Computed values

| Formula | Space group | Method | Remark | Result |
|---|---|---|---|---|
| antimony trifluoride (SbF3) | Ama2, #40 | vdW-DF2 | - | unit-cell volume (16 atoms) 276.6 Å³ |
| CdCsTe3Tm | Cmcm, #63 | rVV10 | - | unit-cell volume (Z = 4) 895.2 Å³; volume per atom 37.30 Å³ |
| CaFe2Si2 | I4/mmm | SOGGA11 | - | unit-cell volume (Z = 2) 163.8 Å³ |
| As2Cl2PtZr | P2/m, #10 | DFT-PBE | - | unit-cell volume (Z = 1) 137.0 Å³; volume per atom 22.84 Å³ |
| Au2PdSn | P-6m2, #187 | DFT-r2SCAN | - | unit-cell volume (Z = 1) 82.98 Å³ |
| Ge2Si2Sn | P1, #1 | GFN1-xTB (tight binding) | - | unit-cell volume 491.9 Å³; number of atoms in the cell 20 |
| B2Co2Pr | I4/mmm, #139 | DFT-PBEsol | - | unit-cell volume (Z = 2) 118.9 Å³ |
| KCN | Cc | DFT-r2SCAN | - | unit-cell volume 270.4 Å³; number of formula units Z 4 |
| Ca3LaRh4Sn8 | Cm | DFT-PBEsol | - | unit-cell volume (32 atoms) 704.7 Å³; volume per atom 22.02 Å³ |
| pyrochlore lutetium titanate | - | r2SCAN+rVV10 | - | unit-cell volume 992.1 Å³; number of formula units Z 8 |
| CdMg2ZnS3Se | Cm | WC | - | unit-cell volume 370.5 Å³; number of formula units Z 2 |
| CaS2 | C2/c | DFT-PBEsol | - | unit-cell volume (12 atoms) 257.7 Å³ |
| Au6Mg5Rh | Immm, #71 | DFT-r2SCAN | - | unit-cell volume (Z = 2) 407.3 Å³; volume per atom 16.97 Å³ |
| CuN2RbTi | P-4m2, #115 | DFT-PBE | - | unit-cell volume 85.47 Å³; number of atoms in the cell 5 |
| Pr5Si4 | P6/mmm, #191 | DFT-r2SCAN | - | unit-cell volume (Z = 2) 470.2 Å³; volume per atom 26.12 Å³ |
| lithium oxide (Li2O) | Fm-3m, #225 | DFT-r2SCAN | - | unit-cell volume 95.63 Å³; number of formula units Z 4; volume per atom 7.969 Å³ |
| PdSi3Th2 | Fmmm, #69 | r2SCAN+rVV10 | - | unit-cell volume (48 atoms) 995.0 Å³; volume per atom 20.73 Å³ |
| Ca3Si2Te6 | P-31c | DFT-r2SCAN | - | unit-cell volume 757.0 Å³; number of atoms in the cell 22; volume per atom 34.41 Å³ |
| CdMgPd2 | Fm-3m, #225 | r2SCAN+D3(BJ)-ATM | - | unit-cell volume 259.1 Å³; number of atoms in the cell 16; volume per atom 16.20 Å³ |
| CrCs2O2 | Cmcm, #63 | DFT-r2SCAN | - | unit-cell volume 486.0 Å³; number of atoms in the cell 20 |
| CaLiPbTl | F-43m, #216 | DFT-r2SCAN | - | unit-cell volume (Z = 4) 416.5 Å³ |
| AsP5 | Cm, #8 | rVV10 | - | unit-cell volume 256.9 Å³; number of atoms in the cell 12 |
| GeSi2Sn | P3m1, #156 | DFT-PBEsol | - | unit-cell volume 189.0 Å³; number of formula units Z 2 |
| rock-salt indium nitride | - | DFT (LDA) | - | unit-cell volume (8 atoms) 97.26 Å³ |
| CoMn6Rh | P4/mmm, #123 | DFT-r2SCAN | - | unit-cell volume 107.1 Å³; number of atoms in the cell 8 |
| B4Fe3Ni | Imm2, #44 | PET-OMat-S (machine-learned potential) | - | unit-cell volume (16 atoms) 127.3 Å³ |
| Ga4Pt | Fmmm, #69 | DFT-PBEsol | - | unit-cell volume 360.6 Å³; number of atoms in the cell 20 |
| germanium diselenide (GeSe2) | I-42d, #122 | DFT (LDA) | doubtful: it relaxed to a cell whose proportions differ from the given one's by over 8% | unit-cell volume 302.4 Å³; number of atoms in the cell 12 |
| C2Ti3 MXene | P63/mmc, #194 | DFT-r2SCAN | - | unit-cell volume (10 atoms) 123.2 Å³; volume per atom 12.32 Å³ |
| zirconium trisulfide (ZrS3) | P21/m, #11 | GFN1-xTB (tight binding) | doubtful: it relaxed to a cell whose proportions differ from the given one's by over 8% | unit-cell volume 151.5 Å³; number of atoms in the cell 8 |
| Cu2S4SiSr | P3121, #152 | DFT-r2SCAN | - | unit-cell volume (Z = 3) 478.8 Å³ |
| aluminum phosphate (AlPO4) | I-4, #82 | r2SCAN+rVV10 | - | unit-cell volume 177.6 Å³; number of formula units Z 2 |